1. zinc telluride (ZnTe): DFT-PBEsol unit cell volume 223.4 Å³, number of atoms in the cell 8